At the HSE06 + spin-orbit coupling level, Zn0.25Mg0.75Se/Hg0.375Cd0.625S on InP(110) shows a conduction band offset (second layer relative to the first layer) of -1.388 eV, a valence band offset (first layer relative to the second layer) of -0.335 eV, a computed Eg(first layer) of 3.093 eV and a computed Eg(second layer) of 1.369 eV.